| Crystal | Space group | Functional | Result |
|---|---|---|---|
| Li2SeI6 | R-3 | r2SCAN+rVV10 | shortest Se–I distance 2.83 Å; shortest Li–I distance 2.93 Å |
| Ra3CoTa2O9 | P-3m1 | r2SCAN+U | shortest Ta–O distance 1.93 Å; shortest Co–O distance 2.18 Å; shortest Ra–O distance 2.92 Å |
| La2Ir4GeSb3 | P-4m2 | r²SCAN | shortest Ir–Ge distance 2.56 Å; shortest Ir–Sb distance 2.56 Å; shortest La–Ge distance 3.39 Å |
| KAuGeS3 | P21/c | r2SCAN+rVV10 | shortest Ge–S distance 2.21 Å; shortest Au–S distance 2.30 Å; shortest K–S distance 3.19 Å |
| WRu5 | P-62m | r²SCAN | minimum Ru–Ru interatomic distance 2.66 Å; shortest W–Ru distance 2.68 Å |
| triclinic Ag2Mo2O7 | - | r²SCAN | shortest Mo–O distance 1.72 Å; shortest Ag–O distance 2.24 Å |
| TiRhPt | P6_3/mmc | r²SCAN | shortest Ti–Rh distance 2.50 Å; minimum Pt–Pt interatomic distance 2.71 Å |
| TaFe4Ag | F-43m | r²SCAN | minimum Fe–Fe interatomic distance 2.40 Å; shortest Ta–Fe distance 2.84 Å; shortest Fe–Ag distance 2.85 Å |
| Li3IrO4 | C2/m | r²SCAN | shortest Ir–O distance 1.90 Å; shortest Li–O distance 1.99 Å |
| KLi2ScCl6 | R3 | r²SCAN | shortest Li–Cl distance 2.44 Å; shortest Sc–Cl distance 2.50 Å; shortest K–Cl distance 2.98 Å |
| Sc7Al | Fm-3m | r²SCAN | shortest Sc–Al distance 3.21 Å; minimum Sc–Sc interatomic distance 3.21 Å |
| C6H18F4GeP2 | P2_1/c | r2SCAN+rVV10 | shortest C–H distance 1.09 Å; shortest C–P distance 1.80 Å; shortest Ge–F distance 1.84 Å |
| LiTiCoH6 | F-43m | r²SCAN | shortest Co–H distance 1.55 Å; shortest Li–H distance 2.20 Å; shortest Ti–H distance 2.20 Å |
| ScMg3 | Fm-3m | r²SCAN | minimum Mg–Mg interatomic distance 3.08 Å; shortest Sc–Mg distance 3.08 Å |
| Ti4CuGaC2 | P-6m2 | r²SCAN | shortest Ti–C distance 2.10 Å; shortest Ti–Cu distance 2.73 Å; shortest Ti–Ga distance 2.81 Å |
| Ba2Pt4SnBi3 | P-4m2 | r2SCAN+rVV10 | shortest Pt–Bi distance 2.74 Å; shortest Pt–Sn distance 2.74 Å; shortest Ba–Pt distance 3.58 Å |
| C26H22N4O10Zn2 | P-1 | r2SCAN+rVV10 | shortest H–C distance 1.08 Å; shortest C–O distance 1.24 Å; shortest N–C distance 1.33 Å; minimum C–C interatomic distance 1.37 Å; shortest Zn–O distance 1.95 Å |
| BaLa2Ta2N6 | I4/mmm | r²SCAN | shortest Ta–N distance 1.89 Å; shortest La–N distance 2.50 Å; shortest Ba–N distance 2.89 Å |
| HfTeS | Aem2 | r2SCAN+rVV10 | shortest Hf–S distance 2.54 Å; shortest Hf–Te distance 2.88 Å |
| NbHSeS | R3m | r2SCAN+rVV10 | shortest Nb–H distance 1.95 Å; shortest Nb–S distance 2.52 Å; shortest H–Se distance 2.60 Å |
| K3NaNp2S6 | C2/m | r2SCAN+rVV10 | shortest Np–S distance 2.71 Å; shortest Na–S distance 2.91 Å; shortest K–S distance 3.07 Å |
| C5H4N4O | P21/c | r2SCAN+rVV10 | shortest H–O distance 1.04 Å; shortest C–H distance 1.08 Å; minimum N–N interatomic distance 1.30 Å; shortest C–N distance 1.33 Å |
| La2Mg4RhIr | Amm2 | r²SCAN | shortest Mg–Rh distance 2.74 Å; shortest La–Rh distance 2.76 Å; shortest Mg–Ir distance 2.77 Å; shortest La–Ir distance 2.94 Å |
| HfZrTiNi3PdAs4 | Pm | r²SCAN | shortest Ni–As distance 2.33 Å; shortest Pd–As distance 2.47 Å; shortest Zr–As distance 2.60 Å; shortest Ti–As distance 2.65 Å; shortest Hf–As distance 2.68 Å |